When body-centered cubic elemental sodium is calculated with PBEsol, the density is 1.051 g/cm³, the average nearest-neighbor distance ⟨d_NN⟩ is 3.613 angstrom, the cell length a is 4.172 angstrom and the mean distance between the sodium site and the 8 closest atoms is 3.613 angstrom. As measured, it has a density of 971 kg/m³ (293 K) and a = 4.291 Å (cI2).